First-principles data

Measurements on In2O3 (Ia-3) find an electronic permittivity of 4.5.
Task: estimate the HSE06, on the structure from r2SCAN+rVV10 result for bixbyite In2O3 [Ia-3].
Answer: ε∞ (HSE06) 4.02

Task: estimate the HSE06, on the structure from r2SCAN+U result for MnTi2O5 [Cmcm].
Answer: ε∞ (HSE06) 4.81

Measurements on Sc2O3 (Ia-3) find an electronic permittivity of 4 (square of refractive index).
Task: estimate the HSE06, on the structure from r2SCAN0 result for cubic scandium oxide.
Answer: ε∞ (HSE06) 3.93

Task: estimate the HSE06, on the structure from r2SCAN result for wolframite indium tantalate [P2/c, No. 13].
Answer: ε∞ (HSE06) 4.25